Within r²SCAN+rVV10, Al2Ba3Te6 [C2/c] is found to have an elastic constant C46 of -1.0 GPa.

PuAg2BaCl8 [P-1] was studied in r²SCAN+rVV10, where its V/N equals 27.6 Å3/atom.

Within HSE, Sn4InSr(0 1 0) surface [Immm] (10.5 Å thick film) is found to have a calculated Eg of 0.00 eV.

AlZnCu6 [P-6m2] was studied in r²SCAN, where its G-modulus equals 54.7 GPa, its modulus of elasticity in tension equals 146 GPa, its transverse contraction ratio equals 0.34, its density equals 8.21 g cm⁻³, its hydrostatic bulk modulus equals 151 GPa and its universal anisotropic index equals 0.42.